DFT results

W2Cl7 (P4_2/mmc) by r²SCAN+U+rVV10 → density 4.17 g/cm³
wurtzite AlN (P6_3mc) by PBEsol → density 3.253 g/cm³, nearest-neighbor distance averaged over all atoms 1.891 Å, lattice constant a 3.114 Å, c lattice constant 4.984 Å, Al-site bond length averaged over the 4 nearest neighbours 1.895 Å [experimental value: density = 3.26 g/cm³ (wurtzite, 300 K), a = 3.11, c = 4.98 Å (wurtzite, 298 K, ultrafine powder, X-ray diffraction)]
SrBrCl (P4/nmm) by r²SCAN → density 3.92 g/cm³, decomposition energy ΔE_d (compound minus competing phases) 40 meV atom⁻¹, E_coh per atom 4.09 eV/atom
Ag2ZnSiO4 (Pc) by PBE → density 5.74 g/cm³, decomposition energy ΔE_d (compound minus competing phases) 48 meV atom⁻¹, E_coh per atom 4.30 eV/atom
Ba4Zn3Ga5 (P-6m2) by r²SCAN → density 5.28 g/cm³, decomposition energy ΔE_d (compound minus competing phases) 31 meV atom⁻¹, E_coh per atom 2.66 eV/atom, density of states at the Fermi energy 0.56 per eV per atom
CaMg2Al2 (I4/mmm) by r²SCAN → density 1.99 g/cm³, E_coh per atom 2.53 eV/atom, density of states at the Fermi energy 0.32 per eV per atom
KPH2 (P2_1/m) by r²SCAN → density 1.48 g/cm³, decomposition energy ΔE_d (compound minus competing phases) -49 meV atom⁻¹, E_coh per atom 2.58 eV/atom
Os2SbO6 (P-31m) by r²SCAN+rVV10 → density 10.15 g/cm³, decomposition energy ΔE_d (compound minus competing phases) 150 meV atom⁻¹, E_coh per atom 5.22 eV/atom, density of states at the Fermi energy 0.03 per eV per atom
Mo3Se4 (R-3), no spin by r²SCAN → density 6.45 g/cm³, E_coh per atom 4.46 eV/atom, density of states at the Fermi energy 0.50 per eV per atom [experimental value: Mo3Se4 (rhombohedral Chevrel phase, R-3): density = 6.81 g/cm³]
CeOs2B2 (Fddd), treated as non-magnetic by r²SCAN → density 12.14 g/cm³, E_coh per atom 7.05 eV/atom, density of states at the Fermi energy 0.61 per eV per atom
VFeNi2 (P4/mmm) by r²SCAN → density 8.20 g/cm³, decomposition energy ΔE_d (compound minus competing phases) 35 meV atom⁻¹, E_coh per atom 4.81 eV/atom, density of states at the Fermi energy 0.73 per eV per atom
Mn2Ge3O8 (P4332) by r²SCAN+U+rVV10 → density 5.18 g/cm³, decomposition energy ΔE_d (compound minus competing phases) 30 meV atom⁻¹
LaWN3 (R-3c), treated as non-magnetic by r²SCAN → density 9.56 g/cm³, E_coh per atom 6.43 eV/atom, density of states at the Fermi energy 0.12 per eV per atom
Pt3CuAl8 (P4/mmm) by r²SCAN → density 7.11 g/cm³, decomposition energy ΔE_d (compound minus competing phases) 3 meV atom⁻¹, E_coh per atom 4.91 eV/atom, density of states at the Fermi energy 0.36 per eV per atom
LuB12 (Fm-3m) by r²SCAN → density 4.91 g/cm³, decomposition energy ΔE_d (compound minus competing phases) -28 meV atom⁻¹, E_coh per atom 6.31 eV/atom, density of states at the Fermi energy 0.07 per eV per atom [experimental value: density = 4.868 g/cm³ (UB12 type)]
LiYVO4 (P4/nmm) by r²SCAN+U → density 4.35 g/cm³, decomposition energy ΔE_d (compound minus competing phases) 110 meV atom⁻¹
MnGa2N3 (Cmc21) by r²SCAN → density 5.65 g/cm³, decomposition energy ΔE_d (compound minus competing phases) 156 meV atom⁻¹, E_coh per atom 4.35 eV/atom, density of states at the Fermi energy 0.13 per eV per atom
Fe3Br6Cl2 (P1) by r²SCAN → density 3.83 g/cm³, E_coh per atom 3.02 eV/atom
PrPd2Hg4Tl3 (I4/mmm) by r²SCAN+rVV10 → density 12.25 g/cm³, decomposition energy ΔE_d (compound minus competing phases) 23 meV atom⁻¹, density of states at the Fermi energy 0.37 per eV per atom
Ca3V2O8 (C2/m) by r²SCAN → density 3.46 g/cm³, decomposition energy ΔE_d (compound minus competing phases) 0 meV atom⁻¹, E_coh per atom 6.02 eV/atom [experimental value: Ca3V2O8 (II, trigonal, R3c): density = 3.172 g/cm³]
Cs4Ag3SrF12 (Im-3) by PBE → density 4.89 g/cm³, decomposition energy ΔE_d (compound minus competing phases) 31 meV atom⁻¹, E_coh per atom 3.53 eV/atom
Rb2MgPb (P4/nmm) by r²SCAN → density 3.43 g/cm³, decomposition energy ΔE_d (compound minus competing phases) 2 meV atom⁻¹, E_coh per atom 1.69 eV/atom, density of states at the Fermi energy 0.78 per eV per atom
Tm2AlSi2 (Immm) by PBE → density 7.12 g/cm³, decomposition energy ΔE_d (compound minus competing phases) -15 meV atom⁻¹, density of states at the Fermi energy 0.50 per eV per atom
Pd2BC2 (I4/mmm) by PBEsol → density 8.089 g/cm³, nearest-neighbor distance averaged over all atoms 1.714 Å, lattice constant a 3.158 Å, c lattice constant 10.20 Å, Pd-site bond length averaged over the 5 nearest neighbours 2.212 Å